Calculated properties

With r2SCAN+rVV10, we obtain for Pu3Cl7F [Cm] an energy above the convex hull of 165 meV/atom, an E_coh per atom of 4.48 eV/atom, an electronic DOS g(EF) of 0.71 per eV per atom, an unrenormalised electronic heat capacity coefficient of 18.5 mJ/(mol K²), a calculated density of 5.16 g/cm³ and a heat of formation with spin-orbit effects included of -2.501 eV/atom.
With PBEsol+DMFT, we obtain for Ti8CoPd3 [P4/mmm] (+2% biaxial strain in the (110) plane) an electronic specific heat coefficient Cel/T of 28.81 mJ/(mol K²).